Computed values

We ran PBEsol on AuCl (I41/amd) and found that its volume of the conventional unit cell is 394.0 Å³, its number of atoms in the cell is 16 and its volume per atom is 24.62 Å³.

We ran PET-OMat-S+D3(BJ) (machine-learned potential) on Cd2Hg2SeTe3 (Cm, #8) and found that its volume of the unit cell is 535.4 Å³ and its number of formula units Z is 2.